[r2SCAN+SOC] GaTaTiC (space group P3̄m1): cell volume = 111.1 Å³, number of atoms in the cell = 8